[r²SCAN] intermetallic Li4ThPt2 in P4_2/mnm, tetragonal: net moment per formula unit = 0.00 μB
[HSE06+D3] Cd4Te3Se in P-43m, cubic: net moment per formula unit = 0.00 μB
[r2SCAN+U] Sr2CuNi2V3O12 in C2/c, monoclinic (remark: the magnetic order is undecided): net moment per formula unit = 0.00 μB
[r2SCAN+rVV10] Cu8WMo3Te16 in P-4m2: net moment per formula unit = 0.00 μB
[r2SCANh] lithium manganese chromium oxide LiMnCrO4 in P4_122, tetragonal: net moment per formula unit = 0.00 μB
[r2SCAN+U] Cu2Ni4(TeO6)(TeO3)2 in P21212: net moment per formula unit = 0.00 μB
[PBE] ZrTi2 in P63/mmc: net moment per formula unit = 1.09 μB
[r²SCAN] titanium beryllium carbide TiBe2C2 in I4/mmm, tetragonal: net moment per formula unit = 0.00 μB
[vdW-DF-C09] hexagonal Mn5Si3 in P63/mcm: net moment per formula unit = 0.04 μB
[r2SCAN+U] Co3O5F in Pmn21: net moment per formula unit = 2.00 μB
[LDA] manganese iron gallium fluoride MnFeGa2F10 in C2/m, monoclinic (remark: another spin order may be lower): net moment per formula unit = 9.00 μB
[r²SCAN] intermetallic LaAl in Cmcm, orthorhombic (remark: the magnetic order is undecided): net moment per formula unit = 0.13 μB
[r²SCAN] intermetallic IrPt5 in C2/m, monoclinic: net moment per formula unit = 0.00 μB
[r²SCAN] indium gallium oxide InGaO2 in Ima2, orthorhombic: net moment per formula unit = 0.00 μB
[PBE] ZrCrN2 in P4/mmm (remark: another spin order may be lower): net moment per formula unit = 2.93 μB
[r²SCAN] intermetallic NbAl4 in Cmcm, orthorhombic: net moment per formula unit = 0.00 μB
[r²SCAN] intermetallic Nb10FeCo in I4/mmm, tetragonal (remark: another spin order may be lower): net moment per formula unit = 1.54 μB
[r2SCAN+rVV10] gallium aluminum antimonide GaAlSb2 in R3m, rhombohedral: net moment per formula unit = 0.00 μB
[r2SCAN+rVV10] Li2TiO3 in C2/m: net moment per formula unit = 0.00 μB
[HSE06] In2SnO5 in Pnma: net moment per formula unit = 0.00 μB
[r²SCAN] Li2CdZnF6 in R-3: net moment per formula unit = 0.00 μB
[r2SCAN+U] copper(II) chromate (CuCrO4) in C2/c, monoclinic: net moment per formula unit = 0.00 μB
[r²SCAN] Sm2O3 in C2/m (remark: 4f moments left out): net moment per formula unit = 0.00 μB
[r²SCAN] intermetallic TaFeCo in Imma, orthorhombic (remark: the magnetic order is undecided): net moment per formula unit = 3.14 μB
[r2SCAN+rVV10] chalcopyrite CuBSe2 in I-42d, tetragonal: net moment per formula unit = 0.00 μB
[r²SCAN] rubidium nickel selenide Rb2NiSe3 in P2_1/m, monoclinic: net moment per formula unit = 0.00 μB
[r2SCAN+rVV10] lithium tetrafluoroborate (LiBF4) in Cmcm, orthorhombic: net moment per formula unit = 0.00 μB
[r2SCAN+rVV10] beryllium nickel hafnium sulfide BeNiHfS4 in P3m1, trigonal: net moment per formula unit = 0.00 μB
[r²SCAN] lanthanum iron gallium germanide La2FeGa2Ge4 in I4/mmm, tetragonal: net moment per formula unit = 0.00 μB
[r2SCAN+rVV10] intermetallic BaY4Ga5 in Cmcm, orthorhombic (remark: the magnetic order is undecided): net moment per formula unit = 0.67 μB
[PBEsol] barium manganese iron oxide Ba2MnFeO6 in P4/mmm, tetragonal: net moment per formula unit = 6.73 μB
[r²SCAN] scandium iridium silicide Sc2Ir3Si5 in C2/c, monoclinic: net moment per formula unit = 0.00 μB